{"compound": "CoMnSc₂O₆", "space_group": "P2₁/c", "method": "r²SCAN+U", "isochoric heat capacity (50 K) [J/(mol K)]": 17, "isochoric heat capacity (100 K) [J/(mol K)]": 63, "isochoric heat capacity (200 K) [J/(mol K)]": 144, "isochoric heat capacity (298 K) [J/(mol K)]": 188, "isochoric heat capacity (600 K) [J/(mol K)]": 231, "isochoric heat capacity (1000 K) [J/(mol K)]": 242}
{"compound": "NaCl-type CaSe", "method": "r²SCAN+rVV10", "isochoric heat capacity (50 K) [J/(mol K)]": 14.4, "isochoric heat capacity (100 K) [J/(mol K)]": 33.4, "isochoric heat capacity (200 K) [J/(mol K)]": 44.6, "isochoric heat capacity (298 K) [J/(mol K)]": 47.4, "isochoric heat capacity (600 K) [J/(mol K)]": 49.2, "isochoric heat capacity (1000 K) [J/(mol K)]": 49.6, "lab value": "heat capacity = 11.5 cal/(mol K) (298.15 K)"}
{"compound": "MgHgS2", "space_group": "P3m1", "method": "DFT-r2SCAN", "isochoric heat capacity (50 K) [J/(mol K)]": 30.4, "isochoric heat capacity (100 K) [J/(mol K)]": 55.2, "isochoric heat capacity (200 K) [J/(mol K)]": 82.0, "isochoric heat capacity (298 K) [J/(mol K)]": 90.8, "isochoric heat capacity (600 K) [J/(mol K)]": 97.6, "isochoric heat capacity (1000 K) [J/(mol K)]": 98.8}
{"compound": "NiAl2O4", "space_group": "P4122", "method": "r²SCAN+U", "isochoric heat capacity (50 K) [J/(mol K)]": 4.9, "isochoric heat capacity (100 K) [J/(mol K)]": 27.3, "isochoric heat capacity (200 K) [J/(mol K)]": 81.9, "isochoric heat capacity (298 K) [J/(mol K)]": 117.6, "isochoric heat capacity (600 K) [J/(mol K)]": 156.1, "isochoric heat capacity (1000 K) [J/(mol K)]": 167.3, "lab value": "NiAl2O4 (Fd-3m): heat capacity = 131.57 J/(mol K) (298 K)"}
{"compound": "SrCu₂(TeO₃)₂Cl₂", "space_group": "P2₁", "method": "DFT-r2SCAN", "isochoric heat capacity (50 K) [J/(mol K)]": 74, "isochoric heat capacity (100 K) [J/(mol K)]": 151, "isochoric heat capacity (200 K) [J/(mol K)]": 228, "isochoric heat capacity (298 K) [J/(mol K)]": 266, "isochoric heat capacity (600 K) [J/(mol K)]": 306, "isochoric heat capacity (1000 K) [J/(mol K)]": 317}
{"compound": "InAsF₆", "space_group": "R-3", "method": "DFT-r2SCAN", "isochoric heat capacity (50 K) [J/(mol K)]": 62.4, "isochoric heat capacity (100 K) [J/(mol K)]": 88.8, "isochoric heat capacity (200 K) [J/(mol K)]": 133.6, "isochoric heat capacity (298 K) [J/(mol K)]": 160.0, "isochoric heat capacity (600 K) [J/(mol K)]": 187.2, "isochoric heat capacity (1000 K) [J/(mol K)]": 195.2}
{"compound": "Sr₂Ni₂ZrS₅", "space_group": "C2/m", "method": "DFT-r2SCAN", "isochoric heat capacity (50 K) [J/(mol K)]": 67, "isochoric heat capacity (100 K) [J/(mol K)]": 146, "isochoric heat capacity (200 K) [J/(mol K)]": 211, "isochoric heat capacity (298 K) [J/(mol K)]": 231, "isochoric heat capacity (600 K) [J/(mol K)]": 245, "isochoric heat capacity (1000 K) [J/(mol K)]": 248}
{"compound": "Li₅AlS₄", "space_group": "P2₁/m", "method": "DFT-r2SCAN", "isochoric heat capacity (50 K) [J/(mol K)]": 32, "isochoric heat capacity (100 K) [J/(mol K)]": 98, "isochoric heat capacity (200 K) [J/(mol K)]": 180, "isochoric heat capacity (298 K) [J/(mol K)]": 213, "isochoric heat capacity (600 K) [J/(mol K)]": 239, "isochoric heat capacity (1000 K) [J/(mol K)]": 246}